DFT results

| Formula | Space group | Theory | Result |
|---|---|---|---|
| RbMnScSe₃ | Cmcm | r²SCAN+rVV10 | electron effective mass mn* (density of states) 3.3 m_0; effective conduction band density of states (300 K) 1.5e+20 per cm³; ΔE to next CB (same spin) 0.05 eV; effective hole mass 2.5 m_0; density of states effective mass of holes 5.6 m_0; effective density of states in the valence band at 300 K 3.3e+20 per cm³ |
| Rb₂SrSn₂S₄ | C2/m | r²SCAN+rVV10 | electron effective mass mn* (density of states) 0.88 m_0; effective conduction band density of states (300 K) 2.1e+19 per cm³; spacing of the two lowest CBs 0.82 eV; effective hole mass 0.67 m_0; density of states effective mass of holes 3.3 m_0; effective density of states in the valence band at 300 K 1.5e+20 per cm³ |
| VSbS₃ | Pnma | r²SCAN+rVV10 | electron effective mass mn* (density of states) 2.4 m_0; effective conduction band density of states (300 K) 9.2e+19 per cm³; ΔE to next CB (same spin) 0.00 eV; energy separation to the opposite-spin conduction band minimum 0.15 eV; effective hole mass 0.97 m_0; density of states effective mass of holes 0.55 m_0 |
| MgGaVO₄ | Imma | r²SCAN+U | electron effective mass mn* (density of states) 4.9 m_0; effective conduction band density of states (300 K) 2.7e+20 per cm³; ΔE to next CB (same spin) 0.00 eV; effective hole mass 5.8 m_0; density of states effective mass of holes 5.5 m_0; effective density of states in the valence band at 300 K 3.2e+20 per cm³ |